We ran DFT (r2SCAN) on Ba2MgAu3As4 (barium magnesium gold arsenide) in P-4m2 and found that its ε_2^inter(0.5 eV) is 17, its ε_2^inter(0.75 eV) is 10, its ε_2^inter(1 eV) is 7.4, its ε_2^inter(1.25 eV) is 7.7, its ε_2^inter(1.5 eV) is 9.6 and its ε_2^inter(2 eV) is 11. We ran r2SCAN+rVV10 on AuRbPSeS2 in C2/m and found that its ΔE_hull is 2 meV/atom, its cohesive energy of the solid is 3.50 eV per atom, its density is 4.90 g/cm^3 and its heat of formation with spin-orbit effects included is -0.651 eV per atom. We ran r2SCAN+rVV10 on SrLa5Sb6 (strontium lanthanum antimonide) in C2/m and found that its calculated band gap including spin-orbit coupling is 0.00 eV. When KTlCaBr6 (potassium thallium calcium bromide) in P-31c is calculated with r2SCAN+rVV10, the principal component of the electric field gradient at the calcium site is 0.29 ×10²¹ V/m², the η of the EFG at Ca is 0.00, the absolute value of eQV_zz/h at the calcium nucleus is 0.285 MHz, the highest NQR transition frequency for Ca is 0.061 MHz, the principal component of the electric field gradient at the bromine site is 26.3 ×10²¹ V/m² and the η of the EFG at Br is 0.42.